DFT results

Formula  Space group  Method  Result
Cd2Y6Ga3Si  I4mm  r2SCAN+SOC  volume of the conventional unit cell 566.0 Å³; number of formula units Z 2
Y4FeAu  C2/c, monoclinic  DFT-r2SCAN  unit cell volume (Z = 4) 637.7 Å³
CsO3  P2_1/c, monoclinic  MACE-MPA-0 (machine-learned potential)  cell volume V (Z = 4) 372.0 Å³
GaAl2BP4  Pmm2, orthorhombic  WC  unit cell volume (8 atoms) 144.2 Å³; volume per atom 18.03 Å³